Simulation summary

| Crystal | Symmetry | Method | Result |
|---|---|---|---|
| K2NiF4-type dicalcium silicate | I4/mmm, No. 139 | WC | unit cell volume 148.5 Å³; number of formula units Z 2 |
| Al₃AsSeS₂ | Cm, No. 8 | r2SCAN+rVV10 | unit cell volume 289.9 Å³; number of atoms in the cell 14 |
| SnTi₂Pb₃O₉ | Pm, No. 6 | PBEsol | unit cell volume 193.6 Å³; number of atoms in the cell 15 |
| Al3As2Sb | Imm2 | PBE | unit cell volume (Z = 2) 307.5 Å³ |
| MgRu2O6 | P-31m | r2SCAN | unit cell volume (Z = 1) 98.37 Å³ |
| Rh₄Zr₁₁B₂₅ | P-3m1, No. 164 | r2SCAN | unit cell volume (40 atoms) 416.8 Å³; volume per atom 10.42 Å³ |
| CdSrBa₂Te₄ | P2/m, No. 10 | r2SCAN | unit cell volume (Z = 1) 306.9 Å³ |
| Bi₆TeSe₅ | P3m1, No. 156 | PBE+D3 | unit cell volume 369.8 Å³; number of atoms in the cell 12 |